Crystal; Method; Remark; Effective work function [eV]
Mg₃Be on an a-Al₂O₃ substrate; DFT (r2SCAN); "a learned potential made the glass; this method failed a lab check: effective work function on HfO₂"; 3.46